Within HISS, the Au2Cu8Si(100) surface [No. 12] (thickness t = 6.3 Å) (remark: doubtful: it includes the strain energy of another functional's geometry) is found to have a surface formation energy of 1.39 J m⁻². Within r2SCAN meta-GGA, the LiBa4Ge2ON5(111) surface [No. 2] is found to have a surface formation energy of 0.53 J m⁻².